DFT results

DFT (r2SCAN) gives Sc5Se6 (C2/m) a cell volume V of 479.6 Å³ and a number of atoms in the cell of 22.
DFT (r2SCAN) predicts that Rb2LiLaBr6 (Fm-3m) has a cell volume V (Z = 4) of 1416 Å³.
MACE-MPA-0 (machine-learned potential) predicts that cubic scandium(III) nitride has a cell volume V of 92.12 Å³ and a number of formula units Z of 4.
DFT-PBEsol gives AgAuGa2Te8 (P-1) a cell volume V of 311.1 Å³ and a number of atoms in the cell of 12.